Calculated properties

1. As₄CdIn₂Sn in I4̄2m: r²SCAN+rVV10 volume of the conventional unit cell (16 atoms) 448.8 Å³, volume per atom 28.05 Å³
2. C₄H₄CoN₂O₆V₂ in C2/c: r²SCAN+rVV10 volume of the conventional unit cell (76 atoms) 808.6 Å³
3. Ir₃O₈Ru in Immm: DFT-r2SCAN volume of the conventional unit cell 253.3 Å³, number of formula units Z 2
4. aluminum diboride in P6/mmm: PET-OMat-S (machine-learned potential) volume of the conventional unit cell 25.67 Å³, number of formula units Z 1
5. C₂HfN₂Nb₃ in Cm: PET-MAD-S 1.6 (machine-learned potential) volume of the conventional unit cell (16 atoms) 179.2 Å³, volume per atom 11.20 Å³
6. Li2Mn3O5 in C2/m: DFT-r2SCAN volume of the conventional unit cell (Z = 2) 185.4 Å³
7. GaHS in P1: rVV10 volume of the conventional unit cell (Z = 2) 114.6 Å³
8. Ge₂S₃Se₃Sn in P31m: r²SCAN+D3(BJ)-ATM volume of the conventional unit cell 204.6 Å³, number of formula units Z 1, volume per atom 22.73 Å³
9. Be₄MgS₂Se₃ in R3m: PET-OMAD-S+D3(BJ) (machine-learned potential) volume of the conventional unit cell (hexagonal axes) 505.1 Å³, number of formula units Z 3, volume per atom 16.84 Å³
10. Ni₂Si₂Zr in P4/nmm: DFT-PBEsol volume of the conventional unit cell (10 atoms) 133.9 Å³, volume per atom 13.39 Å³
11. CoMoNi₂Si₄W in Cm: vdW-DF2 volume of the conventional unit cell (Z = 2) 274.0 Å³
12. BaCaHg₂O₄ in P4/mmm: MACE-MPA-0 (machine-learned potential) volume of the conventional unit cell 136.4 Å³, number of atoms in the cell 8
13. HgSe₄Zn₃ in Pmn2₁: r²SCAN+rVV10 volume of the conventional unit cell 382.2 Å³, number of formula units Z 2
14. HfNb3O8 in Immm: DFT (LDA) volume of the conventional unit cell (24 atoms) 279.9 Å³
15. Ga₅V₁₁ in I422: DFT-PBE volume of the conventional unit cell (Z = 2) 449.9 Å³
16. B₄Re₃ in P6₃/mmc: DFT-r2SCAN volume of the conventional unit cell 138.7 Å³, number of formula units Z 2, volume per atom 9.910 Å³
17. HgPb₂S₃ in C2/m: PET-OMAD-S (machine-learned potential) volume of the conventional unit cell 292.4 Å³, number of formula units Z 2
18. carbon subsulfide in Cmce: r²SCAN+rVV10 volume of the conventional unit cell (Z = 4) 409.8 Å³
19. LiN₂U in P3̄m1: DFT-r2SCAN volume of the conventional unit cell 116.2 Å³, number of formula units Z 2
20. Co₂K₂O₁₃Ta₄ in C2/m: PBE+U volume of the conventional unit cell 601.9 Å³, number of atoms in the cell 42
21. Ag₂AlLaPb in I4₁/amd: PET-MAD-S 1.6 (machine-learned potential) volume of the conventional unit cell 933.6 Å³, number of atoms in the cell 40, volume per atom 23.34 Å³
22. Ga₃InSe₃Te in Cm: PET-OMat-S+D3(BJ) (machine-learned potential) volume of the conventional unit cell 435.3 Å³, number of formula units Z 2
23. CsCl-type AuTm: DFT-r2SCAN volume of the conventional unit cell (2 atoms) 43.64 Å³
24. La₂OY₂ in P4/mmm: DFT-PBEsol volume of the conventional unit cell 123.2 Å³, number of formula units Z 1, volume per atom 24.63 Å³
25. GaSb₃Ti₂ in P4̄m2: LAK volume of the conventional unit cell 126.1 Å³, number of formula units Z 1
26. P₃Rb₂ in Fmmm: r²SCAN+rVV10 volume of the conventional unit cell (40 atoms) 1248 Å³, volume per atom 31.20 Å³
27. Al₂As₃Ga₃P₂ in Cm: DFT-PBEsol volume of the conventional unit cell 434.0 Å³, number of atoms in the cell 20
28. Co₂Lu₂O₃Se₂ in I4/mmm: PET-OMat-S (machine-learned potential) (remark: not the ground state) volume of the conventional unit cell 282.3 Å³, number of atoms in the cell 18, volume per atom 15.68 Å³
29. Al₂Au₂CuTi₂Zn in P4̄m2: DFT-r2SCAN volume of the conventional unit cell (Z = 1) 123.2 Å³
30. As₃CaCu₂Pd₃ in Cmcm: r²SCAN+rVV10 volume of the conventional unit cell (36 atoms) 613.8 Å³
31. F₁₁Fe₆O in Amm2: r²SCAN+U volume of the conventional unit cell (36 atoms) 431.6 Å³, volume per atom 11.99 Å³
32. Ca₃Co₄Ga₄ in I4̄3m: DFT-r2SCAN volume of the conventional unit cell (22 atoms) 401.3 Å³